Compound; Space group; Case; Functional; Result
OPTi3; Cmcm; -; DFT-r2SCAN; "L* (CIELAB colour) 80; CIELAB a* (+ red, − green) -1; color parameter b* 5; CIELAB chroma C* 6"
BaCaO3Pt; C2/m; -; DFT-r2SCAN; "formation energy relative to the convex hull 59 meV per atom; cohesive energy 5.29 eV per atom; ρ_calc 7.54 g cm⁻³; energy of formation including the spin-orbit interaction -2.233 eV per atom"
AlK3O8P2; C2/m; -; DFT-r2SCAN; "formation energy relative to the convex hull 2 meV per atom; cohesive energy 5.17 eV per atom; ρ_calc 3.10 g cm⁻³"
As2In5PSb2; Imm2; under +3.6% shear between [100] and [001]; PET-MAD-S 1.6 (machine-learned potential); lowest Γ-point phonon frequency excluding acoustic modes (imaginary reported as negative) 40.29 cm-1
SrAlSi; P63/mmc; -; DFT-r2SCAN; "L* (CIELAB colour) 67; CIELAB a* (+ red, − green) -7; color parameter b* -3; CIELAB chroma C* 7"
FO7Ta3; Cmmm; -; DFT-r2SCAN; "formation energy relative to the convex hull 0.0 meV per atom; cohesive energy 7.22 eV per atom; ρ_calc 8.44 g cm⁻³; energy of formation including the spin-orbit interaction -3.156 eV per atom"
Y13Ag2; P-1; -; DFT-r2SCAN; "principal EFG component V_zz at the Ag site -3.40 ×10²¹ V/m²; η of the EFG at Ag 0.91"
MoNbW3; Fmm2; +2% strain applied along the [010] axis; DFT-r2SCAN; "density of states within about 0.2 eV of the Fermi energy 0.421 states/eV per atom; longitudinal stress in uniaxial tension (+) or compression (−) 5.867 GPa"
BiGaAl2Se6; C2/c; -; r²SCAN+rVV10; "effective mass of holes in a direction inclined at 21° to [10−1] 1.3 mₑ; effective mass of holes in the b direction 2.5 mₑ; effective mass of holes in a direction inclined at 17° to [101] 4.5 mₑ"
Al3O6Y; C2/c; -; a fit to the RPA's screening (on r²SCAN's bands); inverse screening radius 1.44 Å⁻¹
C13H14N2O; P-1; -; r²SCAN+rVV10 shifted to the HSE06 gap; "theoretical E_onset − E_g 0.11 eV; photon energy hν at the 10 per micron onset of direct absorption 2.71 eV; α_dir(589 nm) 0.00 per μm; ideal solar cell efficiency η (thickness L = 0.5 μm, direct absorption) 8.3 %"
La2MgO6Si; R-3; -; DFT-PBEsol; cell volume per atom 11 Å3/atom
β-Ga2O3/β-(Al0.625Ga0.375)2O3 interface, strained to β-Al0.75Ga1.25O3 (010); -; -; a dielectric-dependent hybrid + SOC; "conduction band step from β-Ga2O3 to β-(Al0.625Ga0.375)2O3 1.324 eV; theoretical E_g(β-Ga2O3) 5.204 eV; theoretical E_g(β-(Al0.625Ga0.375)2O3) 6.595 eV"
Cu2Na2S4U; C2/m; -; DFT-r2SCAN; "formation energy relative to the convex hull 8 meV per atom; cohesive energy 4.25 eV per atom; ρ_calc 4.97 g cm⁻³; energy of formation including the spin-orbit interaction -1.224 eV per atom"
Ba3In2Si2; Immm; -; DFT-r2SCAN; "plasma frequency 2.09 eV; root mean square (RMS) electron velocity on the Fermi surface 3.78 ×10⁵ m/s; ρ_0 × λ 45.1 ×10⁻¹⁶ Ω m²; smallest intraband plasma frequency 0.69 eV; largest principal plasma frequency 2.93 eV; ρ × λ (best axis) 23.3 ×10⁻¹⁶ Ω m²"
C2Ge5Sn; R3m; -1.5% equibiaxial strain in (0001); DFT-PBEsol; lowest Γ-point phonon frequency excluding acoustic modes (imaginary reported as negative) 47.89 cm-1